When a neutral Ga-on-P antisite defect (GaP) (site 6 of 8) in In4Ga3AlP8 (space group Pm) (32-site supercell, all Δμ = 0 relative to the elemental phases) is calculated with DFT (LDA) (remark: doubtful: it includes the strain energy of another functional's geometry), the formation energy E_f is 2.4 eV.
We ran hybrid DFT (HSE06) on InTi4N3 (space group P6_3/mmc) and found that its calculated band gap in the presence of spin-orbit coupling is 0.00 eV.
When ordered Cd0.5Zn0.5Te (space group P3m1) is calculated with r²SCAN+rVV10, the modulus of rigidity is 17.4 GPa, the modulus of elasticity is 46.4 GPa, the transverse contraction ratio is 0.33, the theoretical density is 5.74 g/cc, the bulk modulus is 45.7 GPa and the elastic anisotropy index Aᵁ is 0.31.
When Sb substituting for Te (site 3 of 3) in ZrMoSeTe3 (space group P3m1) (1 in 12) is calculated with rVV10, the ΔE_sub is 1.1 eV.
When In0.625Al0.375P/ZnSe grown on GaAs(110) is calculated with HSE06+SOC, the valence band step from ZnSe to In0.625Al0.375P is 0.377 eV, the calculated bandgap of In0.625Al0.375P is 2.08 eV and the calculated bandgap of ZnSe is 2.32 eV.
We ran DFT (r2SCAN) on YSc2NiCu2Al3 (space group Amm2) and found that its real part of the dielectric constant at a wavelength of 633 nm is -1.2 and its optical dielectric constant (imaginary part, 633 nm) is 18.
When Bi12SnO20 (space group I23) is calculated with DFT (r2SCAN), the powder SHG coefficient is 2.60 pm/V, the maximum second-order NLO coefficient d for co-polarized fundamental and SH waves is 3.55 pm/V, the refractive index is 2.392 and the Miller's delta is 0.025 pm/V.
When SrCa2Ag4 (space group Immm) is calculated with DFT (r2SCAN), the reflectance at 450 nm is 66 %, the reflectance at 550 nm is 70 %, the reflectance at 633 nm is 68 % and the reflectance at 650 nm is 68 %.
When Se vacancy in In2SeS2 (space group P-3m1) is calculated with r²SCAN+rVV10 with HSE06 band edges (remark: further charges may be stable; By its imaginary polar vibration the perfect crystal would distort at 0 K, and these numbers are for the undistorted form), the (2+/+) charge transition level above the VBM is 1.05 eV, the (2+/+) charge transition level below the CBM is 0.00 eV, the (+/0) charge transition level above the VBM is 1.05 eV and the (+/0) charge transition level below the CBM is 0.00 eV.
When a F dopant on a S site (FS) in Nb2S9 (space group P-1) (2i position, fractional coordinates 0.4, 0.09, 0.21) is calculated with r²SCAN+rVV10 with HSE06 band edges, the full width at half maximum of the emission band at 300 K for electron capture at charge 0 is 0.26 eV.
We ran DFT (r2SCAN) on TmNi3Ga2 (space group P6/mmm) and found that its reflectance at 450 nm is 44 %, its reflectance at 550 nm is 61 %, its reflectance at 633 nm is 64 % and its reflectance at 650 nm is 62 %.
When GaSbO4 (space group Cmmm) is calculated with derived from the RPA on formation and cohesion (on r²SCAN's orbitals), the E_form(RPA) normalised by the number of O atoms is -2.73 eV.